At the r2SCAN meta-GGA level, intermetallic LaY3Mg (C2/m, #12) shows a ρλ figure of merit along the worst transport axis of 92.2 ×10⁻¹⁶ Ω m².
According to r2SCAN meta-GGA, LaScSi4 (Pbam) has a ρλ figure of merit along the worst transport axis of 36.9 ×10⁻¹⁶ Ω m².
At the r2SCAN meta-GGA level, intermetallic AuZn12Ga6 (R-3, #148) shows a ρλ figure of merit along the worst transport axis of 19.9 ×10⁻¹⁶ Ω m².
At the r2SCAN meta-GGA level, Mg3ZnGa3Ge2 (P-62m) shows a ρλ figure of merit along the worst transport axis of 14.9 ×10⁻¹⁶ Ω m².
At the r2SCAN meta-GGA level, intermetallic YPd9Bi2 (P4/mmm, #123) shows a ρλ figure of merit along the worst transport axis of 46.0 ×10⁻¹⁶ Ω m².
According to r2SCAN meta-GGA, intermetallic Ti3Pd2Al3 (Pmmm, #47) has a ρλ figure of merit along the worst transport axis of 29.0 ×10⁻¹⁶ Ω m².
At the r2SCAN meta-GGA level, Ti2CoNiIr2Al2 (P-4m2, #115) shows a ρλ figure of merit along the worst transport axis of 14.8 ×10⁻¹⁶ Ω m².
At the r2SCAN+U level, MnRhAsO6 (P-31c, #163) shows a ρλ figure of merit along the worst transport axis of 41.9 ×10⁻¹⁶ Ω m² and a spin polarization of the current of 100 %.
According to r2SCAN meta-GGA, Sc2Pt3In (P-3m1) has a ρλ figure of merit along the worst transport axis of 13.6 ×10⁻¹⁶ Ω m².
At the r2SCAN meta-GGA level, intermetallic CaNiCuGa2 (I-4m2, #119) shows a ρλ figure of merit along the worst transport axis of 12.6 ×10⁻¹⁶ Ω m².
At the r2SCAN meta-GGA level, La2Cu2Zn (Cmmm) shows a ρλ figure of merit along the worst transport axis of 19.2 ×10⁻¹⁶ Ω m².
According to r2SCAN meta-GGA, Ni2CoSe2 (Ibam) has a ρλ figure of merit along the worst transport axis of 105 ×10⁻¹⁶ Ω m².
At the r2SCAN meta-GGA level, intermetallic NbMoNi14 (P4/mmm, #123) shows a ρλ figure of merit along the worst transport axis of 24.9 ×10⁻¹⁶ Ω m² and a spin polarization of the current of 6 %.
According to r2SCAN meta-GGA, intermetallic Au13In2 (P-1, #2) has a ρλ figure of merit along the worst transport axis of 17.7 ×10⁻¹⁶ Ω m².
According to r2SCAN meta-GGA, MoCoPt6 (C2/m) has a ρλ figure of merit along the worst transport axis of 15.0 ×10⁻¹⁶ Ω m² and a spin polarization of the current of 8 %.
According to r2SCAN meta-GGA, intermetallic ScFeIn5 (P4/mmm, #123) has a ρλ figure of merit along the worst transport axis of 38.6 ×10⁻¹⁶ Ω m².
According to r2SCAN meta-GGA, Ir3Te2Se4 (C2/m, #12) has a ρλ figure of merit along the worst transport axis of 106 ×10⁻¹⁶ Ω m².
According to r2SCAN meta-GGA, intermetallic Ca3LaZn4 (P4/mmm, #123) has a ρλ figure of merit along the worst transport axis of 29.4 ×10⁻¹⁶ Ω m² and a spin polarization of the current of -4 %.
According to r2SCAN meta-GGA, intermetallic Ba2Au3InGa4 (P-4m2, #115) has a ρλ figure of merit along the worst transport axis of 34.4 ×10⁻¹⁶ Ω m².
At the r2SCAN meta-GGA level, VNi9Sn2 (P4/mmm) shows a ρλ figure of merit along the worst transport axis of 40.8 ×10⁻¹⁶ Ω m².
According to r2SCAN meta-GGA, intermetallic Ca2Pd2Pt (Immm, #71) has a ρλ figure of merit along the worst transport axis of 40.8 ×10⁻¹⁶ Ω m².
At the r2SCAN meta-GGA level, intermetallic Li2Mg6Au (P-3m1, #164) shows a ρλ figure of merit along the worst transport axis of 14.6 ×10⁻¹⁶ Ω m².
At the r2SCAN meta-GGA level, the plutonium zirconium arsenide PuZrAs2 (R-3m, #166) shows a ρλ figure of merit along the worst transport axis of 974 ×10⁻¹⁶ Ω m².
At the r2SCAN meta-GGA level, intermetallic FeIr4Ga3 (P4/mmm, #123) shows a ρλ figure of merit along the worst transport axis of 23.4 ×10⁻¹⁶ Ω m² and a spin polarization of the current of 67 %.